Computed values

According to PBE, InAlO3 in R3c has a total (electronic + ionic) dielectric constant of 14.0. At the the study of a defect (r2SCAN+rVV10, against HSE06's band edges) level, interstitial H in RbK3S4 in P-3m1 shows a defect formation energy at mid-gap under the most favorable growth conditions of 0.63 eV. According to r2SCAN+rVV10, beryllium carbonate in Ama2 has a magnetization M of 0.00 μB/atom. At the PBE level, CeAsS in P4/nmm shows a maximum atomic magnetic moment μ_max of 0.64 μ_B, a spontaneous magnetization of 0.12 T, a magnitude of the spin polarization at the Fermi level of 87 % and a ferromagnetic stabilization energy relative to the lowest competing magnetic order of 0.0 meV per magnetic atom. According to PBEsol, rock-salt barium telluride in Fm-3m has a second-order elastic constant C44 of 11.03 GPa, a ν_VRH of 0.266, a longitudinal wave speed cL in a polycrystal of 3.270 km s⁻¹, a transverse wave speed cT in a polycrystalline solid of 1.846 km s⁻¹ and a Debye temperature from elastic constants of 175.9 K. According to PBE, RbGdO2 in R-3m has a ΔEf of -2.62 eV per atom. At the r2SCAN level, β1-potassium hexafluorouranate(IV) shows a ΔEf of -3.67 eV per atom. At the r2SCAN+U level, La2TiVO6 in P21/c shows a volume of 12.4 Å^3/atom. According to r2SCAN, ZnTe:As (10% CdTe, [As] = 10^17.5 cm⁻³, growth temperature 500 °C, anion share 0.4) has a log₁₀ of the free-hole density nh in cm⁻³ of 17.42 and a supersaturation expressed as a chemical potential difference of -0.605 eV. According to r2SCAN, PbSe2F10 in P-4m2 has a magnetization M of 0.00 μB/atom. At the r2SCAN level, lanthanum metaborate in P1 shows a magnetization M of 0.00 μB/atom. At the PBE level, Cu2RhPt in I4/mmm shows a volume of 13.6 Å^3/atom. According to PBEsol, lithium cyanamide in I4/mmm ((001) in-plane biaxial strain of -3%) has a unit-cell parameter a of 3.548 Å, a length of lattice vector c of 8.854 Å, a density ρ of 1.606 g/cm3, an average nearest-neighbor distance ⟨dNN⟩ of 1.551 Å, a d_min(N–first shell) of 1.233 Å and a longest N bond length in the first coordination shell of 1.233 Å. Experimentally, unstrained Li2CN2 (tetragonal, I4/mmm) has a = 3.69, c = 8.67 Å and a density of 1.51 g/cm³. At the PBE level, iron(II) oxide in P42/mmc (remark: not the ground state) shows a density ρ of 5.759 g/cm3, an average nearest-neighbor distance ⟨dNN⟩ of 1.923 Å, a unit-cell parameter a of 2.807 Å, a length of lattice vector c of 5.258 Å and a mean distance d_avg of the 4 nearest atoms from the Fe site of 1.923 Å. Measurements on FeO (cubic, Fm-3m) find a density of 5700 kg/m³, or 5.7 g/cm³ (298 K). At the PBEsol level, NaNCO in R3m shows a hole effective mass (harmonic mean over directions) of 2.442 m₀. At the PBEsol level, niobium pentoxide (010) in Pmmn (12.9 Å thick film) shows a surface ionization potential (IP) of 5.80 eV. In the lab, Nb2O5 (phase not stated) shows a surface ionisation energy of 7.79 eV. According to PBE, B2 CoAl in Pm-3m has a volume of 11.6 Å^3/atom. According to PBEsol, perovskite KZnF3 in Pm-3m (at 3 GPa) has a minimum optical phonon frequency ω_min at the Γ point (imaginary modes negative) of 131.9 1/cm. At the rev-vdW-DF2 level, SnGeSe2 in Cm shows a ΔEf of -0.35 eV per atom. At the HSE06 level, RbNaZnTe2 in Cccm shows a calculated electronic band gap of 2.72 eV. At the PBEsol level, Zn2SSe in P-4m2 shows an arithmetic mean of the Voigt and Reuss shear moduli of 31.34 GPa, a Young's modulus (Voigt–Reuss–Hill average) of 82.17 GPa, a second-order elastic constant C11 of 123.0 GPa, a second-order elastic constant C12 of 34.99 GPa and a second-order elastic constant C13 of 59.53 GPa. At the r2SCAN level, sodium sulfate in C2 shows a ΔE vs. competing phases of 71 meV/atom. At the r2SCAN+rVV10 level, thallium(I) arsenate in P63 (remark: without LO-TO splitting) shows a highest phonon wavenumber at q = 0 (without LO–TO splitting) of 801 1/cm. According to PBEsol, β-tin Si in I41/amd has a DOS within ~0.2 eV of EF of 0.361 states/eV per atom, an average band velocity magnitude at EF of 12.61 10⁵ m/s and a ΔE vs. the cubic diamond phase of 185.1 meV/atom.